First-principles data

| formula | space group | functional | result |
|---|---|---|---|
| CaPb3Cl4F4 | P4mm | DFT-r2SCAN | energy offset between the first and second valence bands 0.03 eV |
| WFe15 | Pm-3m | DFT-r2SCAN | heat of formation 0.0 eV atom⁻¹ |